DFT results

TlAg2RhF6 [R3, rhombohedral] was studied in DFT (r2SCAN), where its volumetric mass density equals 7.09 g cm⁻³, its energy relative to the most stable decomposition products equals -4 meV per atom and its E_coh equals 3.47 eV atom⁻¹.

MgOs2Si2 [I4/mmm, tetragonal] was studied in DFT-PBE, where its volumetric mass density equals 9.47 g cm⁻³, its energy relative to the most stable decomposition products equals 35 meV per atom, its E_coh equals 5.77 eV atom⁻¹ and its DOS at the Fermi level equals 0.29 per eV per atom.

Within DFT (r2SCAN), K4PdSn4 [C2/c, monoclinic] is found to have a volumetric mass density of 3.85 g cm⁻³, an energy relative to the most stable decomposition products of -19 meV per atom and an E_coh of 2.70 eV atom⁻¹.

Within r²SCAN+rVV10, Ba2ScAlTe3Se2 [Cmc21] is found to have a volumetric mass density of 5.16 g cm⁻³ and an E_coh of 4.49 eV atom⁻¹.

Within vdW-DF-cx, Sc3TeI7 [P3m1] is found to have a volumetric mass density of 4.95 g cm⁻³ and an energy relative to the most stable decomposition products of 12 meV per atom.

LiCoTe2 [R-3m, rhombohedral] was studied in DFT-PBEsol, where its volumetric mass density equals 6.473 g cm⁻³, its ⟨d_NN⟩ equals 2.654 Å, its cell length a equals 3.778 Å, its cell length c equals 19.99 Å and its mean distance d_avg of the 6 nearest atoms from the Te site equals 2.758 Å.

Within r²SCAN+rVV10, Pb3AuS4 [I4/mmm, tetragonal] is found to have a volumetric mass density of 7.81 g cm⁻³ and an E_coh of 3.68 eV atom⁻¹.

Within r²SCAN+rVV10, CsAu(CN)2 [R-3m, rhombohedral] is found to have a volumetric mass density of 3.64 g cm⁻³, an energy relative to the most stable decomposition products of 194 meV per atom and an E_coh of 5.01 eV atom⁻¹.

Within DFT (r2SCAN), InAl3Te6 [P1, triclinic] is found to have a volumetric mass density of 4.71 g cm⁻³, an energy relative to the most stable decomposition products of 11 meV per atom and an E_coh of 3.20 eV atom⁻¹.

CsCoFeTe3 [Ama2, orthorhombic] was studied in r²SCAN+rVV10, where its volumetric mass density equals 5.40 g cm⁻³, its energy relative to the most stable decomposition products equals 65 meV per atom and its E_coh equals 3.48 eV atom⁻¹.

CsPdF3 [I4/mcm, tetragonal] was studied in r²SCAN+rVV10, where its volumetric mass density equals 5.78 g cm⁻³, its energy relative to the most stable decomposition products equals 68 meV per atom and its E_coh equals 3.70 eV atom⁻¹.

Experimentally, ReO2 (orthorhombic, Pbcn) has a density of 11.4 g/cm³ (high-temperature form). ReO2 [P42/mnm] was studied in DFT (r2SCAN), where its volumetric mass density equals 11.21 g cm⁻³, its energy relative to the most stable decomposition products equals 144 meV per atom and its DOS at the Fermi level equals 0.40 per eV per atom.

PNH3Cl3 [P1, triclinic] (spin-unpolarized) was studied in r²SCAN+D4, where its volumetric mass density equals 1.90 g cm⁻³.

Within DFT-PBEsol, LiYCu4 [F-43m, cubic] is found to have a volumetric mass density of 6.67 g cm⁻³ and a DOS at the Fermi level of 0.63 per eV per atom.

Within DFT (r2SCAN), LiGaAl [Cmcm, orthorhombic] is found to have a volumetric mass density of 3.62 g cm⁻³, an E_coh of 2.86 eV atom⁻¹ and a DOS at the Fermi level of 0.21 per eV per atom.

Within DFT (r2SCAN), Li14Si3O13 [C2/c, monoclinic] is found to have a volumetric mass density of 2.34 g cm⁻³, an energy relative to the most stable decomposition products of 43 meV per atom and an E_coh of 4.89 eV atom⁻¹.

Rb2AgGdCl6 [Fm-3m, cubic] was studied in r²SCAN+rVV10, where its volumetric mass density equals 3.61 g cm⁻³, its energy relative to the most stable decomposition products equals 42 meV per atom and its E_coh equals 3.84 eV atom⁻¹.

Hg3SnF6 [R-3, rhombohedral] was studied in DFT (r2SCAN), where its volumetric mass density equals 7.75 g cm⁻³, its energy relative to the most stable decomposition products equals 25 meV per atom and its E_coh equals 2.91 eV atom⁻¹.

As measured, NbN (NaCl type, Fm-3m) has a density of 8.4 g/cm³ and a cohesive energy of 7.405 eV per atom. Within DFT (r2SCAN), WC-type niobium(III) nitride [P-6m2, hexagonal] is found to have a volumetric mass density of 8.17 g cm⁻³, an energy relative to the most stable decomposition products of 6 meV per atom, an E_coh of 6.94 eV atom⁻¹ and a DOS at the Fermi level of 0.08 per eV per atom.

Within DFT-PBEsol, HfWCN [P3m1, trigonal] is found to have a volumetric mass density of 14.64 g cm⁻³, a ⟨d_NN⟩ of 2.202 Å, a cell length a of 2.970 Å, a cell length c of 5.764 Å and a mean distance d_avg of the 6 nearest atoms from the Hf site of 2.311 Å.

BaIn8 [P4/mmm, tetragonal] was studied in DFT (r2SCAN), where its volumetric mass density equals 6.74 g cm⁻³, its energy relative to the most stable decomposition products equals 83 meV per atom, its E_coh equals 2.57 eV atom⁻¹ and its DOS at the Fermi level equals 0.57 per eV per atom.

TlCrS2 [R-3m, rhombohedral] was studied in DFT (r2SCAN), where its volumetric mass density equals 6.41 g cm⁻³, its E_coh equals 3.70 eV atom⁻¹ and its DOS at the Fermi level equals 0.02 per eV per atom.

BaSnN2 [I-42d] was studied in DFT (r2SCAN), where its volumetric mass density equals 6.36 g cm⁻³, its energy relative to the most stable decomposition products equals 82 meV per atom and its E_coh equals 4.16 eV atom⁻¹.

Within vdW-DF-cx, KCaBiI6 [R3] is found to have a volumetric mass density of 4.45 g cm⁻³ and an energy relative to the most stable decomposition products of 86 meV per atom.

Cs2NaBiCl6 [I4/m] was studied in r²SCAN+rVV10, where its volumetric mass density equals 3.78 g cm⁻³, its energy relative to the most stable decomposition products equals -12 meV per atom and its E_coh equals 3.25 eV atom⁻¹.

RbAgBi2Se4 [R-3m] was studied in r²SCAN+rVV10, where its volumetric mass density equals 6.90 g cm⁻³, its energy relative to the most stable decomposition products equals 9 meV per atom and its E_coh equals 3.11 eV atom⁻¹.

CsAlF3 [Fm-3m, cubic] was studied in DFT (r2SCAN), where its volumetric mass density equals 4.10 g cm⁻³.

Experiment gives SnP (Fm-3m) a density of 5.86 g/cm³ (NaCl type, high-pressure phase quenched to ambient, powder X-ray diffraction). rock-salt tin monophosphide was studied in DFT (r2SCAN), where its volumetric mass density equals 5.81 g cm⁻³, its E_coh equals 3.32 eV atom⁻¹ and its DOS at the Fermi level equals 0.30 per eV per atom.

Within DFT (r2SCAN), YPt4Ga [P6/mmm] is found to have a volumetric mass density of 14.55 g cm⁻³, an E_coh of 5.80 eV atom⁻¹ and a DOS at the Fermi level of 0.36 per eV per atom.

La2EuO3I3 [Pmmn, orthorhombic] was studied in DFT (r2SCAN), where its volumetric mass density equals 5.84 g cm⁻³, its energy relative to the most stable decomposition products equals 11 meV per atom and its E_coh equals 5.35 eV atom⁻¹.

Zr2SnSe6 [P-31m, trigonal] was studied in r²SCAN+rVV10, where its volumetric mass density equals 5.46 g cm⁻³, its energy relative to the most stable decomposition products equals 60 meV per atom and its E_coh equals 4.65 eV atom⁻¹.

Measurements on AgBiTe2 (phase not stated) find a density of 8.14 g/cm³ (X-ray density). Within r²SCAN+rVV10, silver bismuth ditelluride [R3m, rhombohedral] is found to have a volumetric mass density of 7.51 g cm⁻³, an energy relative to the most stable decomposition products of 29 meV per atom and an E_coh of 2.85 eV atom⁻¹.